formula	space group	functional	result
Zn<sub>6</sub>Sn	R-3m, no. 166	PET-OMat-S (machine-learned potential)	unit cell volume (hexagonal axes) 375.1 Å³; number of formula units Z 3; volume per atom 17.86 Å³
fcc barium	-	PBE	unit cell volume 255.0 Å³; number of atoms in the cell 4